Simulation summary

Compound	Symmetry	Theory	Result
hexagonal Y3CuAl3Ge2	P-62m	MS2	volume of the conventional unit cell 174.9 Å³; number of atoms in the cell 9; volume per atom 19.43 Å³
RbCd4P2Sb	R-3m	PET-OMat-S (machine-learned potential)	unit-cell volume (hexagonal axes) 683.0 Å³; number of atoms in the cell 24
orthorhombic TbAgSe2	Pnma	r2SCAN	unit-cell volume 412.0 Å³; number of atoms in the cell 16; volume per atom 25.75 Å³
trigonal Nb3TiGe2Sn2	P3m1	PET-OMAD-S (machine-learned potential)	volume of the unit cell (8 atoms) 153.4 Å³
PtIr2Cu	P4/mmm	PET-OMat-S (machine-learned potential)	volume of the unit cell 56.71 Å³; number of atoms in the cell 4
monoclinic V9Co3InGa3	Pm	PBE	volume of the conventional unit cell (Z = 1) 214.6 Å³; volume per atom 13.41 Å³
trigonal In3Al5N8	P3m1	PET-MAD-S 1.6 (machine-learned potential)	cell volume 196.3 Å³; number of formula units Z 1; volume per atom 12.27 Å³
orthorhombic Ta3Os2RuFe3Zn3	Imm2	PBEsol	unit cell volume 327.5 Å³; number of formula units Z 2
monoclinic BaS2	C2/c	r2SCAN+rVV10	unit cell volume 350.4 Å³; number of atoms in the cell 12
triclinic Fe2Sb2SeS	P-1	HSE06	cell volume 202.2 Å³; number of formula units Z 2
rock-salt SrS	Fm-3m	LDA	cell volume 205.8 Å³; number of atoms in the cell 8; volume per atom 25.72 Å³
CaCu2O2	I41/amd	r2SCAN	unit cell volume 261.2 Å³; number of atoms in the cell 20
Ti13Fe3	Amm2	PBEsol	cell volume V (Z = 2) 478.0 Å³
orthorhombic In4GaSb3N2	Imm2	PBEsol	unit-cell volume 478.0 Å³; number of formula units Z 2; volume per atom 23.90 Å³
trigonal ZrReS2Te2	P3m1	SCAN+rVV10	unit cell volume 142.7 Å³; number of atoms in the cell 6; volume per atom 23.79 Å³
rhombohedral CdSnPSb	R3m	RPBE	volume of the conventional unit cell (hexagonal axes, 12 atoms) 395.1 Å³